- Au2HgSiSe2Te2 in Fmm2: r2SCAN cell volume (Z = 4) 905.3 Å³, volume per atom 28.29 Å³
- CaRhAlSi2 in I-4m2: PBEsol conventional cell volume 166.5 Å³, number of atoms in the cell 10
- hexagonal La2O2S in P-3m1: PBEsol unit cell volume (5 atoms) 95.96 Å³
- ReSTe in P-6m2: PBE+D3(BJ) cell volume 120.8 Å³, number of atoms in the cell 6
- ScAlP2 in P3m1: r2SCAN+rVV10 unit cell volume (80 atoms) 1564 Å³
- Pd in R-3m: MACE-MPA-0 (machine-learned potential) unit cell volume (hexagonal axes) 140.3 Å³, number of atoms in the cell 9
- SrCuSi2 in Cmcm: r2SCAN+D4 unit cell volume 302.8 Å³, number of formula units Z 4
- Co2PdPtNi8 in C2/m: SevenNet-0 (machine-learned potential) unit cell volume 280.3 Å³, number of formula units Z 2
- V2TaMoC4 in C2/m: PBEsol unit cell volume 154.9 Å³, number of atoms in the cell 16
- Cd5S4Te in I-4m2: Stillinger-Weber (force field) unit cell volume (20 atoms) 529.3 Å³
- W2Re2O13 in C2: r2SCAN+U+rVV10 unit cell volume (Z = 2) 490.3 Å³
- TiWTc2 in I4/mmm: r2SCAN unit cell volume (Z = 4) 238.6 Å³, volume per atom 14.91 Å³
- SnSi2Ge3 in P3m1: PBEsol unit cell volume 141.3 Å³, number of formula units Z 1
- CaYIr in F-43m: PET-MAD-S 1.6+D3(BJ) (machine-learned potential) unit cell volume 305.9 Å³, number of atoms in the cell 12, volume per atom 25.49 Å³
- GeAs4Te7 in P-3m1: vdW-DF-cx unit cell volume (Z = 1) 324.1 Å³, volume per atom 27.01 Å³
- AgSn in Cmcm: r2SCAN conventional cell volume (8 atoms) 177.1 Å³, volume per atom 22.14 Å³
- Na2MnH2O in Cmc21: r2SCAN unit cell volume (24 atoms) 355.4 Å³
- SrCaCo4Ga3B in C2: MACE-MPA-0 (machine-learned potential) unit cell volume 337.9 Å³, number of formula units Z 2
- RuNi2Al3 in P2/m: r2SCAN unit cell volume (6 atoms) 73.66 Å³
- IrNi2Si6 in Immm: PBEsol unit cell volume 247.9 Å³, number of formula units Z 2, volume per atom 13.77 Å³
- Ca8Bi5S in I-4: r2SCAN+rVV10 cell volume V 847.6 Å³, number of atoms in the cell 28, volume per atom 30.27 Å³
- B4CO4 in I-4: r2SCAN+D4 unit cell volume (Z = 2) 119.2 Å³, volume per atom 6.620 Å³
- Ti2Nb3CrN6 in P3m1: PET-OMat-S (machine-learned potential) unit cell volume 122.0 Å³, number of atoms in the cell 12, volume per atom 10.17 Å³
- V5ReSi2 in P4_2/nnm: r2SCAN unit cell volume 205.9 Å³, number of formula units Z 2, volume per atom 12.87 Å³